Calculated properties

1. SiC0.34N0.66 glass (mass density 2.938 g cm⁻³): r²SCAN (remark: a learned potential made the glass) zero-frequency dielectric constant 11.560
2. Al22.6Zr8.2Hf4.1Si2.2O62.9 glass: r²SCAN (remark: a learned potential made the glass) zero-frequency dielectric constant 12.378
3. amorphous Hf64Al36 oxide: r²SCAN (remark: a learned potential made the glass) zero-frequency dielectric constant 16.408
4. amorphous Al85Si10Ta5 oxide: r²SCAN (remark: a learned potential made the glass) zero-frequency dielectric constant 9.179
5. Si17.6B9.8P6.4O66.1 glass: r²SCAN (remark: a learned potential made the glass) zero-frequency dielectric constant 3.974
6. Nb14.2Hf10.2Ti6.5O69 glass: r²SCAN (remark: a learned potential made the glass) zero-frequency dielectric constant 22.111
7. Si27.5Mg8.7O63.8 glass: r²SCAN (remark: a learned potential made the glass) zero-frequency dielectric constant 4.914
8. GeTeSe glass (atomic ratio Ge:Te:Se = 8:27:65): r²SCAN+rVV10 (remark: a learned potential made the glass) zero-frequency dielectric constant 17.6
9. amorphous Hf58Al16La13Ti13 oxide: r²SCAN (remark: a learned potential made the glass) zero-frequency dielectric constant 18.962
10. In19.8Sn11.4Si5.5O63.4 glass: r²SCAN (remark: a learned potential made the glass) zero-frequency dielectric constant 13.528
11. Al–Ba–B–O–N glass (33.2 at.% Al, 11.4 at.% Ba, 2.8 at.% B, 26.8 at.% O and 25.8 at.% N): r²SCAN (remark: a learned potential made the glass) zero-frequency dielectric constant 11.303
12. amorphous Si62Al38 oxynitride with 43% N: r²SCAN (remark: a learned potential made the glass) zero-frequency dielectric constant 7.872
13. SiTeSe glass (atomic ratio Si:Te:Se = 21:27:52): r²SCAN+rVV10 (remark: a learned potential made the glass) zero-frequency dielectric constant 12.8
14. amorphous H38Si28C27N7 at 2.409 g/cm³: r²SCAN (remark: a learned potential made the glass) zero-frequency dielectric constant 7.55
15. amorphous Ta52Al25La23 oxide: r²SCAN (remark: a learned potential made the glass) zero-frequency dielectric constant 17.145
16. Hf30.8Al3O66.2 glass: r²SCAN (remark: a learned potential made the glass) zero-frequency dielectric constant 17.9